DFT results

Within r2SCAN, the Ba-Pd-Bi compound BaPdBi in Pnma is found to have a magnetic moment of 0.00 μB per formula unit.
Gd8Ga7BO24 in P-1 was studied in r2SCAN (remark: the magnetic order is undecided), where its total magnetic moment per formula unit equals 0.00 μB.
Na₂VO₂N in Cmc2₁ was studied in r2SCAN+rVV10, where its magnetic moment equals 0.00 μB/formula unit.
Within r2SCAN, NaFeHfS₃ (sodium iron hafnium sulfide) in P1̄ is found to have a total spin moment of 0.00 μB per formula unit.
Within optPBE-vdW, ZrCo₂P₂ (zirconium cobalt phosphide) in Fmmm (remark: another spin order may be lower) is found to have a magnetic moment per formula unit of 1.04 μB.
K₂NiPdF₆ (potassium nickel palladium fluoride) in I4/m was studied in PBE, where its magnetic moment per formula unit equals 0.00 μB.
Within r2SCAN, PdRuF₆ (palladium ruthenium fluoride) in R3̄ is found to have a net magnetic moment of 0.00 μB per formula unit.
Within HSE06, BP in P63mc is found to have a total magnetization of 0.00 μB per formula unit.
BiMnSe₃ (bismuth manganese selenide) in P2₁/m was studied in HSE06, where its total spin moment equals 3.79 μB/formula unit.
PtCo8 in I4/mmm was studied in r2SCAN, where its total magnetic moment equals 15.31 μB per formula unit.
VFeZn2 in I4/mmm was studied in r2SCAN, where its net magnetic moment equals 0.95 μB/formula unit.
Within r2SCAN, VRu2Be in Fm-3m is found to have a total magnetization of 0.00 μB per formula unit.
Within r2SCAN-L, CrZn in Pm-3m is found to have a total magnetic moment per formula unit of 0.00 μB.
Ac₂MoSbO₈ in P1̄ was studied in r2SCAN+U, where its net magnetic moment equals 0.00 μB/formula unit.
Within r2SCAN+rVV10, KTlMnCl6 in Pc is found to have a magnetic moment of 0.00 μB/formula unit.
MgHf3N4 in R-3m was studied in r2SCAN, where its magnetic moment per formula unit equals 0.00 μB.
Within r2SCAN, ZrNb₃N₅ (zirconium niobium nitride) in Cm is found to have a magnetic moment of 0.00 μB per formula unit.
Within r2SCAN, Cu₂HfO₃ (copper hafnium oxide) in C2/m is found to have a total magnetization of 0.00 μB per formula unit.
the U-Ag compound UAg₂ in Cmcm was studied in PBEsol (remark: another spin order may be lower), where its total magnetization per formula unit equals 3.22 μ_B.
Within r2SCAN+rVV10, CrTeCl in P3m1 is found to have a magnetic moment of 3.0 μB/formula unit.
Within HSE06, Eu₂STe in P4/mmm (remark: another spin order may be lower) is found to have a total magnetic moment of 14.00 μB per formula unit.
Within PBEsol, HfTiFe10 in C2/m (remark: doubtful: it relaxed to a cell whose proportions differ from the given one's by over 8%; another spin order may be lower) is found to have a total magnetization of 19.03 μB per formula unit.
the Ti-Al compound Ti₇Al₆ in I4/mmm was studied in r2SCAN, where its magnetic moment per formula unit equals 0.00 μB.
Within r2SCAN, Y166 in P6/mmm is found to have a total magnetization of 14.49 μB per formula unit.
Within PBEsol, NdFeCoGe2 in I-4m2 (remark: another spin order may be lower) is found to have a total magnetic moment of 3.41 μB per formula unit.
Within r2SCAN+U, UP₂O₇ in P1 is found to have a net magnetic moment of 2.0 μB/formula unit.
Within r2SCAN, CrB-type yttrium monosilicide in Cmcm is found to have a total magnetic moment of 0.00 μB/formula unit.
V₂ReN₃ (vanadium rhenium nitride) in P6̄m2 was studied in r2SCAN, where its magnetic moment per formula unit equals 0.00 μB.
Within PBE, Li₂EuSb₂ (lithium europium antimonide) in P4/nmm is found to have a total spin moment of 0.00 μB per formula unit.
the Ti-Fe-Co compound Ti₅FeCo₄ in P4/mmm was studied in r2SCAN, where its magnetic moment equals 3.62 μB/formula unit.
Within r2SCAN, KBaNbO₄ (potassium barium niobium oxide) in I4mm is found to have a net magnetic moment of 0.00 μB per formula unit.
Within HISS, MnInAl2 in I4/mmm (remark: other calculations of this phase find no net moment) is found to have a magnetic moment of 4.00 μB per formula unit.